Computed values

With r²SCAN, we obtain for Sr2MgNi3Sn4 (P-4m2) an energy above hull of 75 meV/atom, a cohesive energy of 3.62 eV/atom, a states at Fermi level of 0.51 per eV per atom, an unenhanced Sommerfeld coefficient of 11.9 mJ/(mol K²), a density of 6.39 g/cm³ and a formation energy with spin-orbit coupling of -0.395 eV/atom.
With r²SCAN, we obtain for CuIrCo2Hf4 (R-3m, #166) an energy above hull of 23 meV/atom, a cohesive energy of 6.25 eV/atom, a states at Fermi level of 0.37 per eV per atom, an unenhanced Sommerfeld coefficient of 6.96 mJ/(mol K²), a density of 13.66 g/cm³ and a formation energy with spin-orbit coupling of -0.524 eV/atom.
With r²SCAN, we obtain for Sr3Cu2In9 (Immm) an energy above hull of 59 meV/atom, a cohesive energy of 2.85 eV/atom, a states at Fermi level of 0.34 per eV per atom, an unenhanced Sommerfeld coefficient of 11.2 mJ/(mol K²) and a density of 6.58 g/cm³.
With r²SCAN, we obtain for Ce2PS (I41/amd) an energy above hull of 0.0 meV/atom, a cohesive energy of 5.68 eV/atom, a states at Fermi level of 0.52 per eV per atom, an unenhanced Sommerfeld coefficient of 4.88 mJ/(mol K²) and a density of 5.60 g/cm³.
With r²SCAN, we obtain for IrZn7 (Fm-3m) an energy above hull of 74 meV/atom, a cohesive energy of 2.29 eV/atom, a states at Fermi level of 0.37 per eV per atom, an unenhanced Sommerfeld coefficient of 7.04 mJ/(mol K²), a density of 9.80 g/cm³ and a formation energy with spin-orbit coupling of -0.112 eV/atom.
With r²SCAN, we obtain for CoFeGeSi (P2_1, #4) an energy above hull of 146 meV/atom, a cohesive energy of 4.63 eV/atom, a states at Fermi level of 0.30 per eV per atom, an unenhanced Sommerfeld coefficient of 2.84 mJ/(mol K²) and a density of 7.78 g/cm³.
With r²SCAN, we obtain for Ni12Ge3Sb (P4/mmm, #123) an energy above hull of 13 meV/atom, a cohesive energy of 4.58 eV/atom, a states at Fermi level of 0.33 per eV per atom, an unenhanced Sommerfeld coefficient of 12.3 mJ/(mol K²), a density of 9.50 g/cm³ and a formation energy with spin-orbit coupling of -0.201 eV/atom.
Calculations on Sc5InAl4 (P4/mmm) with r²SCAN yield an energy above hull of 20 meV/atom, a cohesive energy of 4.16 eV/atom, a states at Fermi level of 0.39 per eV per atom, an unenhanced Sommerfeld coefficient of 9.3 mJ/(mol K²) and a density of 3.76 g/cm³.
Calculations on EuNiAl4Si2 (P4/mmm) with r²SCAN yield an energy above hull of 0.0 meV/atom, a cohesive energy of 4.29 eV/atom, a states at Fermi level of 0.25 per eV per atom, an unenhanced Sommerfeld coefficient of 4.72 mJ/(mol K²) and a density of 4.53 g/cm³.
Calculations on SnSr4Si3 (Pmm2, #25) with r²SCAN yield an energy above hull of 32 meV/atom, a cohesive energy of 3.63 eV/atom, a states at Fermi level of 0.32 per eV per atom, an unenhanced Sommerfeld coefficient of 6.08 mJ/(mol K²), a density of 3.89 g/cm³ and a formation energy with spin-orbit coupling of -0.578 eV/atom.
Calculations on AlRu2Y6 (Immm, #71) with r²SCAN yield an energy above hull of 22 meV/atom, a cohesive energy of 4.89 eV/atom, a states at Fermi level of 0.86 per eV per atom, an unenhanced Sommerfeld coefficient of 18.18 mJ/(mol K²) and a density of 5.50 g/cm³.
With r²SCAN+rVV10, we obtain for PaAc3K4Se8 (R-3m, #166) an energy above hull of 30 meV/atom, a cohesive energy of 4.67 eV/atom, a states at Fermi level of 0.26 per eV per atom, an unenhanced Sommerfeld coefficient of 9.9 mJ/(mol K²), a density of 5.36 g/cm³ and a formation energy with spin-orbit coupling of -1.932 eV/atom.
Calculations on MnGdSi (P4/nmm, #129) with r²SCAN yield an energy above hull of 0.0 meV/atom, a cohesive energy of 4.63 eV/atom, a states at Fermi level of 0.37 per eV per atom, an unenhanced Sommerfeld coefficient of 2.64 mJ/(mol K²) and a density of 6.74 g/cm³.
Calculations on Sc3CoAl5 (Amm2) with r²SCAN yield an energy above hull of 51 meV/atom, a cohesive energy of 4.35 eV/atom, a states at Fermi level of 0.46 per eV per atom, an unenhanced Sommerfeld coefficient of 9.72 mJ/(mol K²) and a density of 3.45 g/cm³.
Calculations on Pb3Cd3Th2 (Pmmm, #47) with r²SCAN yield an energy above hull of 15 meV/atom, a cohesive energy of 3.24 eV/atom, a states at Fermi level of 0.55 per eV per atom, an unenhanced Sommerfeld coefficient of 10.32 mJ/(mol K²), a density of 10.86 g/cm³ and a formation energy with spin-orbit coupling of -0.312 eV/atom.
Calculations on InPd7S2 (I4/mmm, #139) with r²SCAN yield an energy above hull of 93 meV/atom, a cohesive energy of 4.01 eV/atom, a states at Fermi level of 0.59 per eV per atom, an unenhanced Sommerfeld coefficient of 13.8 mJ/(mol K²) and a density of 9.64 g/cm³.
With r²SCAN, we obtain for AlCoY4 (F-43m, #216) an energy above hull of 16 meV/atom, a cohesive energy of 4.34 eV/atom, a states at Fermi level of 0.58 per eV per atom, an unenhanced Sommerfeld coefficient of 8.16 mJ/(mol K²) and a density of 4.91 g/cm³.
With r²SCAN, we obtain for Zr6CO (R32) an energy above hull of 51 meV/atom, a cohesive energy of 6.56 eV/atom, a states at Fermi level of 0.87 per eV per atom, an unenhanced Sommerfeld coefficient of 16.48 mJ/(mol K²) and a density of 6.42 g/cm³.
With r²SCAN, we obtain for Ag4TeSe (C2/c, #15) an energy above hull of 49 meV/atom, a cohesive energy of 2.78 eV/atom, a states at Fermi level of 0.03 per eV per atom, an unenhanced Sommerfeld coefficient of 0.42 mJ/(mol K²), a density of 7.94 g/cm³ and a formation energy with spin-orbit coupling of -0.064 eV/atom.
Calculations on In2Pd (I4/mcm, #140) with r²SCAN yield an energy above hull of 54 meV/atom, a cohesive energy of 3.40 eV/atom, a states at Fermi level of 0.38 per eV per atom, an unenhanced Sommerfeld coefficient of 2.70 mJ/(mol K²) and a density of 9.07 g/cm³.
With r²SCAN, we obtain for AlPt9Zr2 (P4/mmm, #123) an energy above hull of 0.0 meV/atom, a cohesive energy of 6.50 eV/atom, a states at Fermi level of 0.32 per eV per atom, an unenhanced Sommerfeld coefficient of 8.9 mJ/(mol K²), a density of 17.26 g/cm³ and a formation energy with spin-orbit coupling of -0.963 eV/atom.
Calculations on InPtZr (P-62m, #189) with r²SCAN yield an energy above hull of 11 meV/atom, a cohesive energy of 5.51 eV/atom, a states at Fermi level of 0.24 per eV per atom, an unenhanced Sommerfeld coefficient of 1.74 mJ/(mol K²), a density of 11.35 g/cm³ and a formation energy with spin-orbit coupling of -0.915 eV/atom.
With r²SCAN+rVV10, we obtain for InRaSb (Pnma, #62) an energy above hull of 7 meV/atom, a cohesive energy of 3.20 eV/atom, a states at Fermi level of 0.06 per eV per atom, an unenhanced Sommerfeld coefficient of 0.39 mJ/(mol K²), a density of 6.66 g/cm³ and a formation energy with spin-orbit coupling of -0.832 eV/atom.
With r²SCAN, we obtain for FeSb2O6 (P42/mnm) an energy above hull of 16 meV/atom, a cohesive energy of 4.53 eV/atom, a states at Fermi level of 0.18 per eV per atom, an unenhanced Sommerfeld coefficient of 3.78 mJ/(mol K²), a density of 6.36 g/cm³ and a formation energy with spin-orbit coupling of -1.545 eV/atom.